[r2SCAN+rVV10] ZnSn2As3 (Imm2): volume of the unit cell (Z = 2) = 317.0 Å³, volume per atom = 26.42 Å³
[DFT-r2SCAN] La2Cd2SbPO2 (No. 99): volume of the unit cell = 172.2 Å³, number of formula units Z = 1
[DFT-r2SCAN] HgCdTe2 (Pmc21): volume of the unit cell (8 atoms) = 283.3 Å³
[optB86b-vdW] Ti2Ir3CuSi4 (No. 115): volume of the unit cell = 148.4 Å³, number of formula units Z = 1, volume per atom = 14.84 Å³
[DFT-r2SCAN] CaCd2P2 (No. 164): volume of the unit cell = 112.1 Å³, number of atoms in the cell = 5
[DFT (LDA)] CuAu-I ordered InGaAs2: volume of the unit cell (4 atoms) = 99.42 Å³, volume per atom = 24.85 Å³
[r2SCAN+rVV10] Rb2BaCdP2 (No. 26): volume of the unit cell (12 atoms) = 372.5 Å³
[DFT-r2SCAN] Tl2BaTe2 (R-3m): volume of the unit cell (hexagonal axes) = 594.8 Å³, number of atoms in the cell = 15
[DFT-r2SCAN] FePt2Ni (No. 123): volume of the unit cell = 54.09 Å³, number of atoms in the cell = 4, volume per atom = 13.52 Å³
[DFT (LDA)] MnNbPt2 (No. 123): volume of the unit cell (Z = 1) = 57.06 Å³
[DFT-PBEsol] Al2AsP (No. 156): volume of the unit cell = 260.0 Å³, number of formula units Z = 3
[r2SCAN+rVV10] TlAgTe (No. 62): volume of the unit cell = 332.3 Å³, number of formula units Z = 4